crystal; space group; system; method; remark; result
tetragonal PbTiO3; P4mm; Pb vacancy; HSE; further charges may be stable; "(2-/2+) transition level above the valence band 0.10 eV; (2-/2+) transition level below the conduction band 3.02 eV"
Ba4RhSn; C2/c; -; r²SCAN; -; magnetization M 0.15 μ_B/atom
AgCu₃O₂; I4₁32; temperature: 600, bands: hse06, carriers: holes, doping: 19; AMSET without the carriers' screening of phonons (r²SCAN's bands fitted to HSE06's, with spin-orbit coupling); -; "thermoelectric power from AMSET for 10¹⁹ holes/cm³ at 600 K 442 uV/K; (S²σ)_max for hole doping (AMSET, T = 600 K) 7.7 μW/(cm K²); p-type PF_max (AMSET, best axis, 600 K) 7.7 μW/(cm K²); p-type power factor anisotropy at 600 K (AMSET, best-axis peak over worst-axis value at the same doping) 1.0; dimensionless figure of merit at 600 K, optimized over hole concentration, for an assumed phonon thermal conductivity 0.36"
Pt2Al; Pnma; at 300 K; r²SCAN; "metallic, and in good metals electrons carry most of the heat; the lattice part leaves out scattering by electrons, so may be too high"; "lattice heat conductivity 2.4 W m⁻¹ K⁻¹; κ_lat without phonon-isotope scattering 2.4 W m⁻¹ K⁻¹; κ_lat (grain size 100 nm) 1.9 W m⁻¹ K⁻¹; phonon thermal diffusivity D_ph 0.92 mm²/s; volumetric heat capacity at constant volume 2.66 MJ/(m³ K); heat-capacity-weighted mean anharmonic linewidth relative to frequency (%) 2.6"
YZr2Au3; P4/mmm; -; GGA-PBEsol; -; ΔH_f -0.63 eV/atom
NiAu₂Zn₅; I4/mmm; -; r²SCAN; -; "unscreened intraband plasma energy 7.29 eV; lowest bare plasma energy over all polarisations 5.90 eV; lowest bulk plasmon energy 12.06 eV; plasmonic quality factor −ε_1/ε_2 at 633 nm 0.39; solar absorptance α_s (opaque) 28 %; fraction of daylight transmitted by a 10-nm-thick film 25 %"
Ca5Nb4O15; P-3m1; -; r²SCAN; -; inverse volume compressibility 134 GPa
Rb₃CePr₂Se₆; C2/m; -; r²SCAN+rVV10; -; "average Bader volume per Rb atom 28.8 Å³; average Bader volume per Ce atom 21.6 Å³; average Bader volume per Pr atom 21.1 Å³; average Bader volume per Se atom 40.6 Å³"
ScMgAuIn; F4̄3m; -; r²SCAN; -; "real part of the dielectric function at 633 nm -0.08; ε_2 at 633 nm 12"
monoclinic ZrO2; P21/c; Ge on Zr's site next to Y on Zr's site; r²SCAN; -; lowest energy found at a separation of 4.56 Å relative to the nearest-neighbor pair (charge state -1) 0.32 eV
La₃NiGa₅; P6̄2m; -; PET-OMat-S (machine-learned potential); -; "C44 50.42 GPa; Poisson's ratio (Hill) 0.316; longitudinal wave velocity of the polycrystalline aggregate 3.761 km s⁻¹; polycrystalline shear wave velocity 1.952 km s⁻¹; θ_D from the mean sound velocity 230.9 K"
C₂H₃KN₈O₂; P1̄; -; r²SCAN+rVV10; -; "elastic constant C44 9.3 GPa; elastic constant C55 17.2 GPa; elastic constant C66 22.4 GPa; elastic constant C14 -0.3 GPa; elastic constant C15 3.4 GPa; elastic constant C16 -12.9 GPa"
Sc₃Hf₃MnSb₂; P6̄2m; -; r²SCAN; -; "average Bader volume per Sc atom 12.9 Å³; average Bader volume per Hf atom 20.7 Å³; average Bader volume per Mn atom 25.8 Å³; average Bader volume per Sb atom 35.8 Å³"
MoSb₂Se; P2₁/c; -; r²SCAN; -; "volume-normalized absorption cross section of a small nanosphere in water (400–700 nm) 7.9 μm²/μm³; volume-normalized absorption cross section of a small nanosphere in water (700–1350 nm) 2.1 μm²/μm³"
Cs₃Au₂F; Cmcm; -; r²SCAN; -; "conduction-band density-of-states effective mass 1.9 mₑ; conduction band effective density of states N_c at room temperature 6.4e+19 per cm³; energy difference between the first and second conduction bands 0.00 eV; effective mass of holes 1.3 mₑ; hole DOS effective mass 2.0 mₑ; 300 K effective density of valence-band states N_V 7.3e+19 per cm³"
NiAlSi₂; Cmce; NSP calculation; r²SCAN; -; "density 4.33 g/cm^3; atomisation energy per atom 4.58 eV/atom; Fermi-level density of states 0.303 per eV per atom"
CuFeV₄O₁₂; C2; -; r²SCAN+U and HSE06; -; low-frequency dielectric constant 12.0
Li₂Pd(OH)₆·2H₂O; P2₁/c; -; HSE; -; theoretical E_g 4.11 eV
LaCuGe; I4₁md; -; r²SCAN; -; "real part of the dielectric function at 633 nm 4.1; ε_2 at 633 nm 16"
SrMg₂Bi₂; P3̄m1; bismuth interstitial (Biᵢ), in the growth limit that most favours this defect; r²SCAN+rVV10 with HSE06 band edges; -; "E_f(q = +3, E_F = E_VBM) 1.39 eV; E_f(q = +2, E_F = E_VBM) 1.59 eV; E_f(q = +1, E_F = E_VBM) 1.98 eV; E_f(q = -1, E_F = E_VBM) 3.44 eV; E_f(q = -2, E_F = E_VBM) 4.96 eV; E_f(q = -3, E_F = E_VBM) 6.48 eV"
Cd₄ZnTe₅; R3m; substitutional indium on the cadmium site (In_{Cd}), on the 3a site, fractional coordinates 0, 0, 0.2; DD-RSH-CAM; -; "(0/+) donor level above the valence band 1.97 eV; (0/+) donor level below the conduction band 0.01 eV"
TcRu3; P63/mmc; -; r²SCAN; -; ΔH_f -0.07 eV/atom
PbIn₂Br₄; C2/m; -; r²SCAN+rVV10; -; "nearest-neighbour Pb–Br distance 3.02 Å; nearest-neighbour In–Br distance 3.16 Å"
Sc₄RuAg₃; P4/mmm; -; PET-OMat-S (machine-learned potential); -; K_0 89 GPa
SnP2O6; Cc; -; r²SCAN + SOC; -; "hole-band spin splitting 3 meV; magnitude of the conduction-band spin splitting 5 meV; spin-splitting coefficient α_CB 0.10 eV Å"
Nb₅Ni₄P₄; I4/m; -; r²SCAN; -; "Tc with μ* = 0.10 0.00 K; Tc with μ* = 0.16 0.00 K"
NaGaNpO₅; C2/c; -; r²SCAN; -; "conduction-band density-of-states effective mass 4.3 mₑ; conduction band effective density of states N_c at room temperature 2.2e+20 per cm³; energy offset of the next same-spin conduction band 0.00 eV; hole DOS effective mass 47 mₑ; 300 K effective density of valence-band states N_V 8e+21 per cm³; energy offset ΔE to the next same-spin valence band 0.00 eV"
inverse Heusler Fe₂CoSi; F4̄3m; (001) in-plane biaxial strain of +1.5%; HISS; -; theoretical E_g 0.00 eV
GdScO₃(001) with a ScGe(010) overlayer; -; -; r²SCAN+rVV10; -; "shortest interatomic distance across the interface 2.03 Å; interface dipole potential step ΔV -0.0280 eV"
GaAlP₂; R3m; -; GGA-PBEsol; -; "minimum optical phonon frequency ω_min at the Γ point (imaginary modes negative) 90.11 cm^-1; direction-averaged lattice contribution to the thermal conductivity at room temperature 47.23 W m⁻¹ K⁻¹; basal-plane (⊥ c) lattice thermal conductivity at room temperature 51.24 W m⁻¹ K⁻¹; phonon thermal conductivity along the c-axis at room temperature 39.20 W m⁻¹ K⁻¹; orientation-averaged phonon thermal conductivity at room temperature for isotopically pure material 48.42 W m⁻¹ K⁻¹"
SiGeZnTiOx glass (Si:Ge:Zn:Ti = 56:25:12:7); -; -; r²SCAN; a learned potential made the glass; low-frequency dielectric constant 5.647
CaSn₂O₅; Cmcm; -; r²SCAN; -; wavenumber of the highest-lying longitudinal polar phonon 748 cm^-1